* TlYLi2 in Fm-3m: r2SCAN absorptive part of the interband relative permittivity at 3 eV 24, absorptive part of the interband relative permittivity at 5 eV 16